Formula, Symmetry, Method, Result
C₄H₆N₄O₂, "Cmcm, No. 63", r²SCAN+rVV10, "electrons per atom (filled shells, N 2p) 3.9; band centre from the valence band top (filled shells, N 2p) -5.07 eV"
Hf₃GaN, "Cmcm, No. 63", PBEsol, density of states within about 0.2 eV of the Fermi level 0.469 states/eV per atom; shear modulus (Hill average) 103.2 GPa; Young's modulus (Hill average) 257.4 GPa; Poisson's ratio (Hill average) 0.247; longitudinal speed of sound in a polycrystal 4.896 km/s; transverse speed of sound in a polycrystal 2.837 km/s
"GaSb₀.₀₆₂₅As₀.₉₃₇₅–Sn₀.₁₂₅Ge₀.₈₇₅ heterointerface, pseudomorphic on GaAs(110)", -, HSE06+SOC, hole barrier from the first layer into the second -0.731 eV; computed first layer's gap 1.15 eV; computed second layer's gap 0.268 eV
CdSe(110) [F4̄3m]/La₂Zr₂O₇(110) [Fd3̄m] junction, -, r²SCAN+rVV10, work of separation 0.50 J/m²; shortest distance across 2.19 Å; interface dipole 0.90 eV